Calculated properties

According to PBEsol+DMFT, tetragonal Ti2Zr2O (space group P4/mmm) ((110) biaxial strain, ε = -1.6%) has an electronic specific heat coefficient Cel/T of 17.280 mJ/(mol K²).